DFT results

compound, symmetry, system, functional, strain energy [meV/atom], mean biaxial stress (tension positive) [GPa]
SnZnP2, "P-4m2, tetragonal", -1% biaxial strain in the (001) plane, vdW-DF3-opt1, 1.606, -1.143
VCo3, P63/mmc, -3% biaxial strain in the (10-10) plane, MACE-MPA-0 (machine-learned potential), 29.25, -15.23
Zn2PbCs2S4, "C2/m, monoclinic", +0.8% biaxial strain in the (001) plane, PET-OMat-S (machine-learned potential), 0.655, 0.458
HfO2, "P4_2/nmc, tetragonal", -1.2% biaxial strain in the (100) plane, rev-vdW-DF2, 3.556, -3.900